DFT results

FeCl4 (Cmmm); r²SCAN+U+rVV10; resistivity–mean free path product along the worst axis: 369 ×10⁻¹⁶ Ω m²
Ni2CoSi (P4/mmm); DFT (r2SCAN); resistivity–mean free path product along the worst axis: 221 ×10⁻¹⁶ Ω m²
CaIrGe (P4/nmm); DFT (r2SCAN); resistivity–mean free path product along the worst axis: 21.1 ×10⁻¹⁶ Ω m²
Cu2Al (Cmcm); DFT (r2SCAN); resistivity–mean free path product along the worst axis: 10.1 ×10⁻¹⁶ Ω m²
ordered W0.875Mo0.125 (R-3m); DFT (r2SCAN); resistivity–mean free path product along the worst axis: 9.82 ×10⁻¹⁶ Ω m²
LiCrN2 (Pna21); DFT (r2SCAN); resistivity–mean free path product along the worst axis: 57.1 ×10⁻¹⁶ Ω m²; current spin polarisation P: 100 %
Dy2Co3Ga9 (Cmcm); DFT (r2SCAN); resistivity–mean free path product along the worst axis: 39.9 ×10⁻¹⁶ Ω m²
TiP (P63/mmc); DFT (r2SCAN); resistivity–mean free path product along the worst axis: 14.5 ×10⁻¹⁶ Ω m²